Computed values

r2SCAN run on AlZn (R-3m, #166) finished: unit-cell volume (hexagonal axes, 24 atoms) = 365.5 Å³
PBEsol run on AuCu3-type Pt₃Tm finished: cell volume = 65.36 Å³, number of atoms in the cell = 4
r²SCAN+rVV10 run on Au₂O₃Se₃S (P1, #1) finished: unit cell volume = 1431 Å³, number of formula units Z = 8, volume per atom = 19.88 Å³
PBE+U run on Ag₄Gd₃Ge (I4/mcm, #140) finished: conventional cell volume (32 atoms) = 762.2 Å³, volume per atom = 23.82 Å³
rev-vdW-DF2 run on MgSrH₄ (Cmc2₁, #36) finished: cell volume V = 295.7 Å³, number of atoms in the cell = 24
r2SCAN run on VRh4Zn2Sn (P4/mmm) finished: unit cell volume = 113.8 Å³, number of formula units Z = 1, volume per atom = 14.23 Å³
rVV10 run on Sn₂Ti₂TaSe₁₀ (C2/m, #12) finished: unit cell volume = 743.5 Å³, number of formula units Z = 2
r2SCAN run on ThPo (Pm-3m) finished: unit cell volume = 61.72 Å³, number of formula units Z = 1, volume per atom = 30.86 Å³
optB86b-vdW run on monazite-type CrSrO₄ finished: conventional cell volume (24 atoms) = 342.5 Å³
MS2 run on alpha-Zr₂N₂S finished: unit cell volume (Z = 1) = 72.53 Å³
SevenNet-l3i5+D3(BJ) (machine-learned potential) run on SnZn₄GeO₈ (C2/m, #12) finished: conventional cell volume (28 atoms) = 317.0 Å³
optPBE-vdW run on MoTiS₃Se (P3m1, #156) finished: unit cell volume = 120.1 Å³, number of formula units Z = 1
PBEsol run on TiPbBa₂O₆ (Fm-3m, #225) finished: cell volume V (Z = 4) = 558.6 Å³
PBE run on Al₃BN₄ (P-43m, #215) finished: unit cell volume = 75.26 Å³, number of atoms in the cell = 8
SevenNet-0 (machine-learned potential) run on Y2LuScO6 (P3m1) finished: volume of the conventional unit cell = 129.4 Å³, number of atoms in the cell = 10
HSE06 run on Ag2Ga2SeTe3 (C2) finished: unit cell volume = 470.1 Å³, number of formula units Z = 2
r²SCAN+rVV10 run on normal spinel Al₂MgO₄ finished: conventional cell volume (56 atoms) = 525.8 Å³, volume per atom = 9.390 Å³
EAM (force field) run on Al₄Cu (I4/m, #87) finished: cell volume (Z = 2) = 157.8 Å³
r²SCAN+U run on Cs3Mo4O4(PO4)3 (P1) finished: unit cell volume = 513.2 Å³, number of formula units Z = 1
PET-MAD-S 1.6 (machine-learned potential) run on Mg4Hf4Cu3AgIn4 (P-43m) finished: cell volume V (16 atoms) = 302.7 Å³
r²SCAN+rVV10 run on RhTe₆Cl₃ (R-3c, #167) finished: cell volume (hexagonal axes) = 1910 Å³, number of formula units Z = 6
r²SCAN+U run on NiTeO3 (R-3) finished: volume of the conventional unit cell (hexagonal axes, 30 atoms) = 455.7 Å³
r2SCAN run on TiGeO₄ (I4₁md, #109) finished: conventional cell volume (Z = 4) = 237.1 Å³
PET-OMat-S (machine-learned potential) run on Co5NiCu2 (P2/m) finished: conventional cell volume (8 atoms) = 88.63 Å³
r2SCAN run on UCdF₆ (P2₁/m, #11) finished: cell volume V (Z = 2) = 204.2 Å³
r²SCAN+rVV10 run on Si2TeSe3 (C2) finished: unit-cell volume = 331.4 Å³, number of formula units Z = 2, volume per atom = 27.62 Å³
r²SCAN+rVV10 run on anhydrite (CaSO₄) (Cmcm, #63) finished: volume of the unit cell = 299.5 Å³, number of atoms in the cell = 24
r2SCAN run on NaBa4Ga2B8O18Br3 (P42nm) finished: volume of the conventional unit cell = 1037 Å³, number of formula units Z = 2, volume per atom = 14.40 Å³
r2SCAN run on TaInSe₂ (P-6m2, #187) finished: unit-cell volume = 95.48 Å³, number of atoms in the cell = 4, volume per atom = 23.87 Å³
r²SCAN+rVV10 run on VP (Fm-3m, #225) finished: volume of the conventional unit cell = 116.1 Å³, number of formula units Z = 4
CHGNet 0.3.0 (machine-learned potential) run on MoBa₂O₄ (I4/mmm, #139) finished: volume of the conventional unit cell (Z = 2) = 234.6 Å³
LDA run on SrPb₂PF₁₁ (P1, #1) finished: unit cell volume (Z = 1) = 228.0 Å³